Calculated properties

Compound, Space group, Method, Result
Hf3Al2N, #213, DFT-r2SCAN, cell volume V (Z = 4) 387.4 Å³
LaPtGa3, #107, N12, cell volume V (10 atoms) 194.8 Å³
SrPdSe2, Cmcm, DFT-PBEsol, cell volume V 404.0 Å³; number of formula units Z 4
AuIn, #194, DFT-PBEsol, cell volume V (4 atoms) 87.61 Å³
TaWSiC3, #156, PET-OMat-S (machine-learned potential), cell volume V (6 atoms) 75.42 Å³; volume per atom 12.57 Å³
Sr2PtZn, #160, DFT-PBEsol, cell volume V (hexagonal axes) 383.7 Å³; number of formula units Z 3
Ge3Se4, #12, DFT-PBEsol, cell volume V (14 atoms) 312.9 Å³; volume per atom 22.35 Å³
Sr2Au4Ga3Bi, #115, DFT-r2SCAN, cell volume V 230.7 Å³; number of atoms in the cell 10; volume per atom 23.07 Å³
NaLiAgBi, #216, PBEsol+D3(BJ), cell volume V (Z = 4) 313.1 Å³; volume per atom 19.57 Å³
MnSn2(BO3)2, C2/m, r2SCAN+U+rVV10, cell volume V (22 atoms) 289.3 Å³
CdZn2S3, #36, MACE-MPA-0 (machine-learned potential), cell volume V (Z = 4) 528.4 Å³; volume per atom 22.02 Å³
orthorhombic Ta3N5, -, DFT-PBEsol, cell volume V (32 atoms) 405.7 Å³